| crystal | symmetry | functional | theoretical band gap [eV] |
|---|---|---|---|
| Ba₇O₂(O₂)₅ | I4/mmm | HSE06 | 2.8 |